Computed values

According to r²SCAN, YCoC in P4₂/mmc, tetragonal (evaluated at temperature T = 600 K) has a median mean free path of heat carriers of 23 nm, a median heat-carrier speed of 2.9 km s⁻¹ and a median phonon scattering time for heat-carrying modes of 8.8 ps. According to r²SCAN, Rb₃NdAc₂O₆ in C2/m, monoclinic (remark: 4f levels left out) has a formation energy relative to the convex hull of 4 meV per atom and a D_calc of 6.41 g/cm3. At the r²SCAN level, Cs₃Au₂I in Immm, orthorhombic (at the lattice parameters of Cs₃Au₂Br) shows a lowest zone-center optical phonon frequency (negative if imaginary) of 22.52 cm^-1. At the r2SCAN+rVV10 level, BaLaAuSe₂S in Cmcm, orthorhombic shows a phonon cutoff frequency of 263 cm^-1, a mean phonon frequency of 119 cm^-1, a Debye temperature from the mean lattice vibrational frequency of 229 K, a maximum phonon gap width Δω_max of 8 cm^-1, a ZPVE of 22.2 meV per atom and a specific heat at constant volume at 298 K of 0.218 J g⁻¹ K⁻¹. According to LDA, CaLaIn4 in Imm2 has an average DOS within approximately ±0.2 eV of the Fermi level of 0.574 states/eV per atom. At the r²SCAN level, LiBeP in P4/nmm, tetragonal shows a Fröhlich α (electrons) of 0.638, an E_b (electron polaron) of 34 meV, a polaron mass for electrons of 0.38 m_e, a hole polaron coupling constant (Froehlich alpha) of 0.791, an E_b (hole polaron) of 43 meV and a polaronic hole mass of 0.48 m_e. At the r²SCAN level, Mg3Au2Zn9 in Immm shows a real relative permittivity (n² − k²) at 633 nm of -21 and an imaginary permittivity ε″ at 633 nm of 22. According to HSE06, a (010)-oriented film of Ti₃V₂C₅ (approximately 8 Å thick, with Cr on the outermost Ti sites) has a calculated bandgap energy of 0.0 eV. According to r2SCAN + SOC, C₂₄H₄₀O₂ in P1̄, triclinic has a SOC-induced valence-band spin splitting of 0.00 meV, an α (VB spin splitting) of 0.00 eV Å, a conduction-band spin splitting Δ_c of 0.00 meV and a CB spin-splitting coefficient α of 0.00 eV Å. At the r²SCAN level, Ag₈Sn₃ in C2/m, monoclinic shows a volume of 19 Å3/atom. According to r²SCAN, KNa2AuO2 in Pnnm has a high-frequency relative permittivity of 3.38, a lattice contribution to the static dielectric constant of 5.28, a refractive index n of 1.84, a birefringence of 0.067, a normal-incidence reflectance below the band gap of 0.087 and an electronic contribution to the polarizability of 11.3 Å³ per formula unit. According to r2SCAN+rVV10, P4/mbm Nb3Si2(100) on F-43m HoAuSn(110) (remark: this method failed a lab check: work of separation) has an interfacial work of separation of 2.95 J/m^2. At the GGA-PBEsol level, AlB₅P₅As in Pm, monoclinic (-1% uniaxial deformation along [010]) shows a lowest zone-center optical phonon frequency (negative if imaginary) of 59.45 cm^-1. According to r²SCAN, Ca5Mg3 in Cmmm has an elastic stiffness constant C11 of 26.9 GPa, an elastic stiffness constant C12 of 20.7 GPa, an elastic stiffness constant C13 of 19.6 GPa, an elastic stiffness constant C22 of 41.2 GPa, an elastic stiffness constant C23 of 5.1 GPa and an elastic stiffness constant C33 of 47.9 GPa. At the r2SCAN+rVV10 level, the BaAu₂O₄(100)/ZnO(101̄0) interface shows an interfacial work of separation of 1.42 J/m^2, a closest atomic contact across the interface of 1.95 Å and an interfacial dipole of -0.181 eV. At the r²SCAN level, LaSb5O12 in R-3m (at 300 K) shows a lattice contribution to the thermal conductivity of 5.3 W m⁻¹ K⁻¹, a lattice thermal conductivity without isotope scattering of 5.3 W m⁻¹ K⁻¹, a phonon thermal conductivity κ_ph in grains of size 100 nm of 3.3 W m⁻¹ K⁻¹, a lattice contribution to the thermal diffusivity of 2.4 mm²/s, an isochoric heat capacity Cv of 2.22 MJ/(m³ K) and a heat-capacity-weighted relative anharmonic linewidth (% of phonon frequency) of 1.5.